DFT results

Ba2GaSnAs in P21/m
functional: GAM
calculated band gap: 0.00 eV

Zr2As in I4/mmm
functional: r²SCAN+rVV10
calculated band gap: 0.00 eV

TiMoTe4 in Pmmn
functional: SCAN+rVV10
calculated band gap: 0.00 eV

Cs2AcScTe4 in P2/m
functional: HSE
calculated band gap: 1.91 eV

Ag3Mn2Br8 in C2/m
functional: HSE
calculated band gap: 0.00 eV

indium(III) telluride in Fdd2
functional: r²SCAN
calculated band gap: 0.00 eV
experiment: In2Te3 (high-temperature, sphalerite, F-43m): band gap 1.04 eV (298 K)

KGdZnSe3 in Cmcm
functional: r²SCAN+rVV10
calculated band gap: 2.54 eV

PaU2O8 in Pmma
functional: r²SCAN
calculated band gap: 0.38 eV